Calculated properties

tetragonal Sr2PtNi3Sb4 (space group P-4m2), neutral Sb monovacancy (site 2 of 3), supercell of 30 atoms by BEEF-vdW => electronic density of states near the Fermi level (within about 0.4 eV) 0.594 states/eV per atom
tetragonal CaZnGa3 (space group I-4m2) by PBEsol => lowest zone-center optical phonon frequency (negative if imaginary) 60.90 cm^-1, phonon contribution to the basal-plane electrical resistivity at 300 K 10.39 μΩ cm, c-axis resistivity due to electron-phonon scattering at 300 K 27.42 μΩ cm, EPC constant λ 0.293, mean free path of electrons at 300 K 15.62 nm
orthorhombic Nb4Rh (space group Fmmm) by r²SCAN => electronic DOS at the Fermi energy 1.09 per eV per atom
beta-silicon nitride, O interstitial defect by r²SCAN => metastable (0/-1) CTL above the VBM 1.73 eV